- Sr₂Cu₂Ag [Immm]: DFT-r2SCAN E_hull 87 meV per atom, cohesive energy of the solid 2.92 eV per atom, density of states at the Fermi level 0.40 per eV per atom, band-structure Sommerfeld coefficient γ_band 4.75 mJ/(mol K²), volumetric mass density 5.65 g/cc
- TeS2 [C2]: r2SCAN+rVV10 phonon entropy at 50 K 19.2 J/(mol K), phonon entropy at 100 K 44.4 J/(mol K), phonon entropy at 200 K 82.5 J/(mol K), phonon entropy at 298 K 108.9 J/(mol K), phonon entropy at 600 K 159.0 J/(mol K), phonon entropy at 1000 K 196.5 J/(mol K)
- non-crystalline Ga–Si–O (33 at.% Ga, 5.8 at.% Si and 61.2 at.% O): r2SCAN+rVV10 (remark: a learned potential made the glass) vibrational entropy at 300 K 2.18 k_B per atom, ZPVE 77.3 meV per atom
- Ni5Al3 with Cu on 5 of 15 Ni sites and Sb on 4 of 9 Al sites: DFT-r2SCAN (remark: it fails the test of stability) volume change on formation from the elements -15.1 %, formation enthalpy -0.208 eV/atom, formation energy relative to competing phases 0.17 eV/atom
- non-crystalline Si–P–O (26.9 at.% Si, 5.5 at.% P and 67.6 at.% O): r2SCAN+rVV10 (remark: a learned potential made the glass) vibrational entropy at 300 K 1.71 k_B per atom, ZPVE 105 meV per atom
- FeC₂ [Cmmm], at the lattice parameters of FeB₂: PBEsol+DMFT γel 10.728 mJ/(mol K²)
- Zn₂Ni₃As [R3̄m]: PBEsol+DMFT γel 11.496 mJ/(mol K²)
- TlCdBr₃ [Pnma]: r2SCAN+rVV10 CV at 50 K 78.0 J/(mol K), CV at 100 K 108.0 J/(mol K), CV at 200 K 120.0 J/(mol K), CV at 298 K 122.5 J/(mol K), CV at 600 K 124.0 J/(mol K), CV at 1000 K 124.5 J/(mol K)
- Ga₂Hf₅N₃ [R3̄m]: DFT-r2SCAN E_hull 49 meV per atom, cohesive energy of the solid 6.53 eV per atom, density of states at the Fermi level 0.30 per eV per atom, band-structure Sommerfeld coefficient γ_band 7.0 mJ/(mol K²), volumetric mass density 12.22 g/cc, ΔHf (incl. SOC) -1.342 eV per atom
- Nb3BAs [Cmcm]: DFT-r2SCAN E_hull 103 meV per atom, cohesive energy of the solid 6.33 eV per atom, density of states at the Fermi level 0.47 per eV per atom, band-structure Sommerfeld coefficient γ_band 5.60 mJ/(mol K²), volumetric mass density 7.96 g/cc
- Y₈Zn₂Ga [C2/m]: DFT-r2SCAN E_hull 56 meV per atom, cohesive energy of the solid 3.76 eV per atom, density of states at the Fermi level 0.73 per eV per atom, band-structure Sommerfeld coefficient γ_band 18.8 mJ/(mol K²), volumetric mass density 5.02 g/cc
- ZnPSeS₂ [C2/m]: r2SCAN+rVV10 phonon entropy at 50 K 18.5 J/(mol K), phonon entropy at 100 K 53.0 J/(mol K), phonon entropy at 200 K 110.5 J/(mol K), phonon entropy at 298 K 152.0 J/(mol K), phonon entropy at 600 K 233.0 J/(mol K), phonon entropy at 1000 K 295.5 J/(mol K)
- Cs₂RbAs₂ [C2/c]: r2SCAN+rVV10 E_hull 52 meV per atom, cohesive energy of the solid 2.22 eV per atom, density of states at the Fermi level 0.19 per eV per atom, band-structure Sommerfeld coefficient γ_band 2.25 mJ/(mol K²), volumetric mass density 4.19 g/cc
- V2Co3 [I4/mmm], at 16 GPa: PBEsol+DMFT γel 30.905 mJ/(mol K²)
- EuSnF₇ [P2₁]: DFT-r2SCAN phonon entropy at 50 K 23.4 J/(mol K), phonon entropy at 100 K 74.7 J/(mol K), phonon entropy at 200 K 169.2 J/(mol K), phonon entropy at 298 K 240.3 J/(mol K), phonon entropy at 600 K 383.4 J/(mol K), phonon entropy at 1000 K 495.0 J/(mol K)
- MnCoGa₂ [P4/mmm]: DFT-r2SCAN E_hull 41 meV per atom, cohesive energy of the solid 3.60 eV per atom, density of states at the Fermi level 0.29 per eV per atom, band-structure Sommerfeld coefficient γ_band 2.76 mJ/(mol K²), volumetric mass density 8.05 g/cc